DFT results

Hf2S3Se (space group P3m1) | rev-vdW-DF2 | volume of the conventional unit cell (12 atoms) 275.9 Å³
LuCuO2 (space group P63/mmc) | PBEsol+U+D3 | volume of the conventional unit cell (8 atoms) 114.1 Å³
Ag3VO3 (space group I-43m) | PBE+U | volume of the conventional unit cell 1180 Å³ | number of atoms in the cell 56
Li4Ni3GaGe2 (space group R3m) | r2SCAN | volume of the conventional unit cell (hexagonal axes) 359.7 Å³ | number of atoms in the cell 30
InGaZrSn4O13 (space group C2/m) | HSE06 | volume of the conventional unit cell (Z = 4) 1008 Å³
Na6SnS4 (space group P63mc) | r2SCAN | volume of the conventional unit cell 542.3 Å³ | number of atoms in the cell 22
K2NiF4-type Ba2PbO4 | PET-OMat-S (machine-learned potential) | volume of the conventional unit cell 258.5 Å³ | number of atoms in the cell 14
Ta2NbVO10 (space group Pm) | r2SCAN | volume of the conventional unit cell 188.3 Å³ | number of formula units Z 1
Pb2SSe (space group Pmm2) | AM05 | volume of the conventional unit cell 111.2 Å³ | number of formula units Z 1
Mg7W3Mo3(OH)2N12 (space group P3m1) | r2SCAN+rVV10 | volume of the conventional unit cell 267.1 Å³ | number of atoms in the cell 29
LaPtIn3 (space group I4mm) | PBEsol | volume of the conventional unit cell 241.7 Å³ | number of formula units Z 2
MgHf2Sn (space group P4/mmm) | rMS-RPBEl | volume of the conventional unit cell (4 atoms) 84.57 Å³